Calculated properties

DFT (r2SCAN) gives Y2Mn3Al9 [No. 63] an energy above hull of 36 meV/atom, a cohesive energy of 3.97 eV/atom, a states at Fermi level of 0.32 per eV per atom, an unenhanced Sommerfeld coefficient of 10.5 mJ/(mol K²) and a density of 4.08 g/cm³.
PBEsol+DMFT predicts that CuSiS2Se [No. 12] (+2.4% biaxial strain parallel to (001)) has an electronic heat capacity coefficient γ of 8.660 mJ/(mol K²).
DFT (r2SCAN) gives Hf2Ni2Ir [No. 127] an energy above hull of 87 meV/atom, a cohesive energy of 6.47 eV/atom, a states at Fermi level of 0.86 per eV per atom, an unenhanced Sommerfeld coefficient of 10.15 mJ/(mol K²), a density of 14.64 g/cm³ and a formation energy with spin-orbit coupling of -0.646 eV/atom.
DFT (r2SCAN) predicts that HfTi3Cu2 [P4mm] has an energy above hull of 14 meV/atom, a cohesive energy of 4.81 eV/atom, a states at Fermi level of 0.47 per eV per atom, an unenhanced Sommerfeld coefficient of 6.72 mJ/(mol K²), a density of 7.76 g/cm³ and a formation energy with spin-orbit coupling of -0.113 eV/atom.
DFT (r2SCAN) predicts that Y6Mn2Ga [Immm] has an energy above hull of 81 meV/atom, a cohesive energy of 3.91 eV/atom, a states at Fermi level of 0.80 per eV per atom, an unenhanced Sommerfeld coefficient of 17.01 mJ/(mol K²) and a density of 4.93 g/cm³.
DFT (r2SCAN) gives La6NbO12 [R-3] an energy above hull of 51 meV/atom, a cohesive energy of 6.86 eV/atom, a states at Fermi level of 0.52 per eV per atom, an unenhanced Sommerfeld coefficient of 23.2 mJ/(mol K²) and a density of 6.08 g/cm³.
DFT (r2SCAN) gives NbIrSi [No. 216] a lowest optical phonon at the zone centre (negative if imaginary) of 234.9 cm⁻¹, a mean linear thermal expansion coefficient at 300 K of 5.023 10⁻⁶/K, a mean Grüneisen parameter at 300 K of 1.538, a heat capacity at constant pressure at 300 K of 67.62 J/(mol K) and an entropy at 298.15 K of 78.66 J/(mol K).
DFT (r2SCAN) gives CeTb3N4 [No. 13] an energy above hull of 4 meV/atom, a states at Fermi level of 0.41 per eV per atom, an unenhanced Sommerfeld coefficient of 7.76 mJ/(mol K²) and a density of 9.17 g/cm³.
DFT (r2SCAN) gives SrPt2Al2 [No. 139] an energy above hull of 0.0 meV/atom, a cohesive energy of 5.14 eV/atom, a states at Fermi level of 0.41 per eV per atom, an unenhanced Sommerfeld coefficient of 4.85 mJ/(mol K²), a density of 8.91 g/cm³ and a formation energy with spin-orbit coupling of -1.050 eV/atom.
PBEsol+DMFT predicts that ScRhPt2 [No. 123] has an electronic heat capacity coefficient γ of 8.152 mJ/(mol K²).
r²SCAN+rVV10 gives MnVS4 [No. 10] an energy above hull of 32 meV/atom, a cohesive energy of 4.35 eV/atom, a states at Fermi level of 0.25 per eV per atom, an unenhanced Sommerfeld coefficient of 3.54 mJ/(mol K²) and a density of 3.61 g/cm³.
r²SCAN+rVV10 gives amorphous (In2O3)0.524(ZnO)0.29(Ga2O3)0.089(SiO2)0.097 (remark: a learned potential made the glass) a vibrational entropy at 300 K of 2.61 k_B per atom and a zero-point energy of 63.7 meV/atom.